Calculated properties

Within HSE06 hybrid DFT, NbGa (Pnma) is found to have a unit cell volume (Z = 4) of 131.6 Å³.

Mg2ZnN2 (Ibca) was studied in r2SCAN meta-GGA, where its volume of the conventional unit cell (80 atoms) equals 951.2 Å³ and its volume per atom equals 11.89 Å³.